First-principles data

[r²SCAN] Sn4Ca2Sr (C2/c): ωp = 1.09 eV, root-mean-square Fermi velocity = 2.68 ×10⁵ m/s, λ × ρ0 = 122 ×10⁻¹⁶ Ω m², lowest Drude plasma frequency = 1.03 eV, maximum plasma energy ħω_p = 1.17 eV, best-axis ρλ = 112 ×10⁻¹⁶ Ω m²
[r²SCAN] AgCaSi (P-6m2): electronic DOS at the Fermi energy = 0.15 per eV per atom
[r²SCAN] In7Mg12Sr2 (P-3): ρλ along the worst axis = 29.5 ×10⁻¹⁶ Ω m²
[r²SCAN] h-BN (P6_3/mmc), beryllium substitutional on boron complexed with an aluminum substitutional on boron: Eb (Al_B[0] + Be_B[0] → (Al_B-Be_B)[0], > 0 is attractive) = 0.46 eV, Eb (Al_B[0] + Be_B[-1] → (Al_B-Be_B)[-1], > 0 is attractive) = 0.00 eV